We ran LDA on Ga4CdZnO8 (F-43m) and found that its volume of the unit cell is 599.8 Å³, its number of formula units Z is 4 and its volume per atom is 10.71 Å³.
When SrCrTeO6 (P312) is calculated with r²SCAN, the volume of the unit cell is 122.4 Å³, the number of atoms in the cell is 9 and the volume per atom is 13.60 Å³.
We ran MACE-MPA-0 (machine-learned potential) on B4AsSb3 (R3m) and found that its volume of the unit cell (hexagonal axes, Z = 3) is 419.6 Å³.
We ran revPBE on rhombohedral B4C (R-3m) and found that its volume of the unit cell (hexagonal axes) is 338.4 Å³ and its number of formula units Z is 9.